Simulation summary

When cadmium magnesium titanium selenide (CdMgTiSe4) (space group I-4) is calculated with PBEsol, the unit cell volume is 371.2 Å³ and the number of atoms in the cell is 14.
When tantalum molybdenum telluride (TaMoTe2) (space group P-6) is calculated with r²SCAN+rVV10, the cell volume V is 332.8 Å³ and the number of formula units Z is 3.
When cesium thorium oxide (Cs4Th3O8) (space group R-3m) is calculated with r²SCAN, the conventional cell volume (hexagonal axes) is 1032 Å³ and the number of atoms in the cell is 45.
When scandium selenide (Sc2Se) (space group P6_3mc) is calculated with SevenNet-l3i5 (machine-learned potential), the unit-cell volume (6 atoms) is 134.5 Å³ and the volume per atom is 22.42 Å³.
We ran PET-OMat-S (machine-learned potential) on Al2GaRhSc3Sn2 (space group Amm2) and found that its cell volume V (18 atoms) is 357.3 Å³.
When Mg4S3Te (space group Pm) is calculated with MACE-MPA-0 (machine-learned potential), the cell volume V is 413.2 Å³ and the number of formula units Z is 2.
When GeLi2MgS4 (space group I-42m) is calculated with r²SCAN-L, the cell volume V (16 atoms) is 324.2 Å³.
We ran r²SCAN on Cd2V2O7 (space group C2/m) and found that its unit-cell volume (Z = 2) is 309.3 Å³ and its volume per atom is 14.06 Å³.
We ran PBE on B2PN (space group Cm) and found that its conventional cell volume (24 atoms) is 208.6 Å³.
We ran r²SCAN on MgNbPd6 intermetallic (space group P4/mmm) and found that its cell volume is 121.8 Å³ and its number of atoms in the cell is 8.
We ran PBE on cobalt silicide (Co3Si) (space group Pm-3m) and found that its unit-cell volume is 42.12 Å³ and its number of formula units Z is 1.
We ran PET-OMat-S (machine-learned potential) on Zr10Al7 intermetallic (space group P-31m) and found that its unit cell volume (17 atoms) is 349.4 Å³.